Calculations on Sc2Te (space group P63mc) with MACE-MPA-0 (machine-learned potential) yield a cell volume (Z = 2) of 157.6 Å³.